{"formula": "Nb2Fe3Ge", "sg": "R-3m", "xc": "r2SCAN meta-GGA", "mean Bader charge (Nb) [e]": 0.83, "mean Bader charge (Fe) [e]": -0.29, "mean Bader charge (Ge) [e]": -0.78}
{"formula": "K₂Cr₂GeSe₆", "sg": "C2/m, #12", "xc": "r2SCAN+rVV10", "mean Bader charge (K) [e]": 0.80, "mean Bader charge (Cr) [e]": 1.28, "mean Bader charge (Ge) [e]": 1.08, "mean Bader charge (Se) [e]": -0.87}
{"formula": "PbY₂O₂", "sg": "I4/mmm, #139", "xc": "r2SCAN meta-GGA", "mean Bader charge (Pb) [e]": -1.23, "mean Bader charge (Y) [e]": 2.06, "mean Bader charge (O) [e]": -1.44}
{"formula": "Ca4Pt3Ag", "sg": "R-3m", "xc": "r2SCAN meta-GGA", "mean Bader charge (Ca) [e]": 1.36, "mean Bader charge (Pt) [e]": -1.57, "mean Bader charge (Ag) [e]": -0.75}
{"formula": "Ba₂CrTaO₆", "sg": "Fm-3m, #225", "xc": "r2SCAN+U", "mean Bader charge (Ba) [e]": 1.58, "mean Bader charge (Cr) [e]": 1.90, "mean Bader charge (Ta) [e]": 2.94, "mean Bader charge (O) [e]": -1.33}
{"formula": "Mn2PtO6", "sg": "P321", "xc": "r2SCAN+U", "mean Bader charge (Mn) [e]": 2.03, "mean Bader charge (Pt) [e]": 1.74, "mean Bader charge (O) [e]": -0.97}
{"formula": "K₂LiTlSb₂", "sg": "Ibam, #72", "xc": "r2SCAN+rVV10", "mean Bader charge (K) [e]": 0.76, "mean Bader charge (Li) [e]": 0.87, "mean Bader charge (Tl) [e]": 0.03, "mean Bader charge (Sb) [e]": -1.21}
{"formula": "KNaHgSe₂", "sg": "P2/c, #13", "xc": "r2SCAN+rVV10", "mean Bader charge (K) [e]": 0.83, "mean Bader charge (Na) [e]": 0.83, "mean Bader charge (Hg) [e]": 0.16, "mean Bader charge (Se) [e]": -0.91}